| Formula | Space group | Functional | Unit cell volume [Å³] | Number of atoms in the cell |
|---|---|---|---|---|
| Ca2Au3Ge2 | C2/m, #12 | r²SCAN | 290.4 | 14 |